Simulation summary

Task: estimate the DFT (LDA) result for C$_{38}$H$_{40}$Cl$_6$N$_6$O$_2$S$_2$ [P$\bar{1}$] (at p = 2 GPa) (remark: doubtful).
Answer: m$_e$* 1.39 m₀

Q: What does MGGAC give for CsKGe2F6 [Pm] (remark: doubtful)?
A: The m$_e$* is 2.59 m₀.

Task: estimate the r2SCAN+rVV10 result for Ba$_2$SiSe$_4$ [P2$_1$/c].
Answer: m$_e$* 0.95 m₀

Q: What does DFT (r2SCAN) give for ordered Cs$_{1.5}$Rb$_{0.5}$CdGe [Pm]?
A: The m$_e$* is 0.56 m₀.

Task: estimate the DFT (r2SCAN) result for KNa2H3 [Immm].
Answer: m$_e$* 0.77 m₀

Task: estimate the WC result for the lithium actinium arsenide Li$_3$AcAs$_2$ [P$\bar{3}$m1].
Answer: m$_e$* 0.25 m₀

Q: What does r2SCAN+rVV10 give for C$_{19}$H$_{13}$N$_5$O$_2$ [Cc]?
A: The m$_e$* is 33.00 m₀.

Task: estimate the hybrid DFT (HSE06) result for double perovskite Sr$_2$AlNbO$_6$ (+3% isotropic strain within the (001) plane).
Answer: m$_e$* 0.93 m₀